Simulation summary

## Tl(0001) on Mo2N(001) (anti-anatase structure)
r2SCAN+rVV10 results
work of separation: 1.68 J/m²
work of adhesion (at most twice the metal's surface energy): 0.94 J/m²
contact angle: 0 degrees
spacing: 2.44 Å

## HoNiAl (space group P-62m)
DFT-r2SCAN results
colour CIELAB (L*): 79
colour CIELAB (a*): -4
colour CIELAB (b*): 0.00
colour CIELAB (C*): 4

## K3NaMo2O8 (space group C2/c)
BSE on r2SCAN results
linear dichroism of the O K edge: 2.52 Mb
depth of the O K edge's first peak under the conduction band by the Bethe-Salpeter equation: 3.8 eV

## HgFe2Br6Cl2 (space group P-3)
r2SCAN+U+rVV10 results
electron mass (in the ab plane): 4.7 m_e
electron mass (along c): 39 m_e

## AgSiTeO6 (space group C2/c)
DFT-r2SCAN results
Neel temperature: 67 K
mean field temperature: 107 K
Curie Weiss temperature: -80 K
magnon bandwidth: 62 meV
fastest magnon speed: 46 km/s
slowest magnon speed: 16 km/s

## Ba2SrF6 (space group Immm)
DFT-r2SCAN results
remark: without LO-TO splitting
highest zone-center phonon frequency: 316 cm⁻¹

## NiAuPb2 (space group P-3m1), biaxially strained by -2.4% in the (10-10) plane
DFT-PBEsol results
volume: 21.0 Å³ per atom

## Mg3MoN4 (space group Pmn21), Mo on N's site, site 2a at 0 0.83 0.14, in equilibrium with the phases into which the crystal would decompose
r2SCAN with HSE06 band edges results
remark: further charges may be stable
formation energy with Fermi level in mid gap: 7.23 eV

## hexagonal Ta2GaC(0001) on top of cubic LiZn(111)
r2SCAN+rVV10 results
work of separation: 2.67 J/m²
shortest distance across: 2.72 Å
contact potential: 2.03 eV

## BaCF (space group C2/m)
DFT-r2SCAN results
lattice constant a: 7.714 Å
lattice constant b: 4.382 Å
lattice constant c: 7.659 Å
density: 4.333 g/cm³
mean distance to the nearest neighbour: 2.186 Å
β of the conventional cell: 94.77 °

## Ti2Nb4Ge3C3 (space group C2/c)
DFT-r2SCAN results
electrons per atom (filled shells, Ge 4p): 2.8
band centre from the Fermi level (filled shells, Ge 4p): -3.29 eV
electrons per atom (filled shells, C 2p): 3.2
band centre from the Fermi level (filled shells, C 2p): -4.35 eV

## orthorhombic WP2
DFT-r2SCAN results
electron-phonon coupling constant λ: 0.190
electrons' mean free path at 300 K: 16.55 nm

## zircon-type CeVO4
optB86b-vdW results
formation energy: -3.12 eV per atom

## K3Ca2HfO6 (space group C2/m)
DFT-r2SCAN results
net magnetic moment: 0.08 μB per atom

## MgZr2N (space group R3m)
DFT-r2SCAN results
mean Bader basin volume (Mg): 11.1 Å³
mean Bader basin volume (Zr): 22.2 Å³
mean Bader basin volume (N): 12.5 Å³

## vacancy-ordered double perovskite Cs2TeBr6, CB electrons
HSE06 + spin-orbit coupling results
Seebeck coefficient at 900 K (doping 1e+18 per cm³): -650 μV/K
Seebeck coefficient at 900 K (doping 1e+19 per cm³): -452 μV/K
Seebeck coefficient at 900 K (doping 1e+20 per cm³): -257 μV/K
Seebeck coefficient at 900 K (doping 1e+21 per cm³): -80 μV/K

## ZrHf2S2Se4 (space group P3m1), on the lattice of ZrPt2S2Se4
rVV10 results
lowest optical phonon at the zone centre (negative if imaginary): 35.33 cm⁻¹

## Ca2AlMoO5 (space group Cc)
r2SCAN+U results
field gradient Vzz (Al): -2.15 ×10²¹ V/m²
field gradient's asymmetry (Al): 0.46
quadrupole coupling size (Al): 7.60 MHz
highest NQR line (Al): 2.20 MHz
field gradient Vzz (Mo): 9.81 ×10²¹ V/m²
field gradient's asymmetry (Mo): 0.26

## non-crystalline TaSiOx (Ta:Si = 84:16)
r2SCAN+rVV10 results
remark: a learned potential made the glass
Cahill-Pohl minimum thermal conductivity at 300 K: 0.72 W/(m K)
Cahill-Pohl minimum thermal conductivity at high temperature: 0.77 W/(m K)
longitudinal speed of sound: 3.87 km/s
transverse speed of sound: 2.21 km/s

## CaLaGa3S7 (space group P2_1), V_S, 2a site at x = 0.19, y = 0.0, z = 0.11, growth conditions giving the lowest defect formation energy
r2SCAN with HSE06 band edges results
remark: further charges may be stable
formation energy with Fermi level at valence band top (charge +2): -1.55 eV
formation energy with Fermi level at valence band top (charge +1): -0.05 eV
formation energy with Fermi level at valence band top (charge 0): 1.26 eV

## SrLa5Au6 (space group Cmmm)
DFT-r2SCAN results
formation energy: -0.83 eV per atom

## Cu2ZnGeTe3S (space group Cm), Al_Ge
r2SCAN+rVV10 with HSE06 band edges results
transition level above valence band (0/-1): 0.05 eV
transition level below conduction band (0/-1): 0.44 eV

## Tl2Hg3Te4 (space group C2/c)
MS2 results
formation energy: -0.18 eV per atom

## V3S4 (space group P63/m)
DFT-r2SCAN results
mean spins with what they induce (V): 1.87 μB

## Sc3RhAu2 (space group P4/mmm), neutral V_Rh, 24-atom supercell, referenced to the pure elements
DFT-r2SCAN results
formation energy: 2.58 eV

## Ba4WN4Cl2 (space group P21/m)
r2SCAN+rVV10 results
energy above hull: 0.0 meV/atom
cohesive energy: 5.26 eV/atom
density: 5.24 g/cm³
formation energy with spin-orbit coupling: -1.702 eV/atom

## GaCrS3 (space group C2/c), 300 K
DFT-r2SCAN results
lattice thermal conductivity: 7.4 W/(m K)
isotopically pure lattice thermal conductivity: 7.4 W/(m K)
lattice thermal conductivity in 100 nm grains: 3.0 W/(m K)
lattice thermal diffusivity: 3.8 mm²/s
isochoric heat capacity: 1.94 MJ/(m³ K)
heat capacity weighted anharmonic linewidth percent of frequency: 2.0

## BiCdS2Br (space group C2/m), O_Br
DFT-HSE06 results
transition level above valence band (+3/+1): 0.83 eV
transition level below conduction band (+3/+1): 1.75 eV
transition level above valence band (+1/-1): 1.11 eV
transition level below conduction band (+1/-1): 1.47 eV

## YHf2B6 (space group P6/mmm)
r2SCAN, for the best-conducting or the mean polarisation results
remark: above a zero of ε1 at 1.26 eV that is too damped to count
energy of the lowest plasmon for the best-conducting or the mean polarisation: 20.58 eV

## NaY15In15AsO48 (space group P1)
DFT-HSE06 results
computed band gap: 4.09 eV

## CuCr4TiSe8 (space group F-43m)
r2SCAN+U and HSE06 results
elastic constant (C11): 107 GPa
elastic constant (C12): 60.4 GPa
elastic constant (C44): 33.0 GPa

## Co2ZrSi (space group Cmcm)
DFT-r2SCAN results
Neel temperature: 537 K
mean field temperature: 742 K
Curie Weiss temperature: -343 K
magnon bandwidth: 484 meV
fastest magnon speed: 99 km/s
slowest magnon speed: 72 km/s